Simulation summary

RbHf2N3 in P-3m1
functional: DFT-PBEsol
cell volume (6 atoms): 84.96 Å³

At$_6$Cs$_2$Te in #225
functional: r²SCAN+rVV10
conventional cell volume (Z = 4): 1707 Å³
volume per atom: 47.41 Å³

AlGeLiSe$_4$ in #82
functional: r²SCAN+rVV10
volume of the unit cell (14 atoms): 339.9 Å³

Ge$_2$PdPt$_5$Si in #6
functional: DFT-PBE
cell volume (Z = 1): 139.3 Å³

CaSiP2 in I-42d
functional: LAK
unit cell volume: 356.6 Å³
number of atoms in the cell: 16
volume per atom: 22.29 Å³

La$_3$Li$_3$O$_{12}$W$_2$ in #230
functional: DFT-HSE06
volume of the conventional unit cell: 2010 Å³
number of atoms in the cell: 160

A15 GaNb$_3$
functional: DFT-PBEsol
conventional cell volume (Z = 2): 134.3 Å³
volume per atom: 16.79 Å³

Pd$_2$Te$_3$ in #166
functional: DFT-PBEsol
unit cell volume (hexagonal axes, 30 atoms): 691.9 Å³
volume per atom: 23.06 Å³

CeNi$_4$Zr in #216
functional: SevenNet-0 (machine-learned potential)
volume of the unit cell (24 atoms): 352.7 Å³

NiO$_9$Ru$_2$Sr$_3$ in #164
functional: r²SCAN+U
volume of the conventional unit cell (15 atoms): 181.8 Å³
volume per atom: 12.12 Å³

Ba$_2$HfSe$_6$Ti in #164
functional: DFT-PBEsol
unit cell volume (10 atoms): 259.6 Å³
volume per atom: 25.96 Å³

CuFNbO$_3$ in #2
functional: r²SCAN+U
unit cell volume: 150.0 Å³
number of formula units Z: 2

Bi$_4$In$_4$K$_3$ in #139
functional: r²SCAN+rVV10
unit-cell volume (Z = 2): 805.4 Å³

Ir2Tl5 in C2/c
functional: HSE12s
unit cell volume: 648.4 Å³
number of formula units Z: 4

As$_8$CaNi$_2$Pd$_2$Sr$_3$ in #8
functional: DFT-r2SCAN
unit cell volume (32 atoms): 665.8 Å³

IK$_2$NO$_3$ in #155
functional: DFT-r2SCAN
conventional cell volume (hexagonal axes): 538.0 Å³
number of formula units Z: 3
volume per atom: 25.62 Å³